formula & space group & functional & net spin magnetic moment including spin–orbit interaction [μB per formula unit] \\
\hline
La-Cu-Au compound La$_3$Cu$_3$Au & Imm2 & r2SCAN meta-GGA & 0.50 \\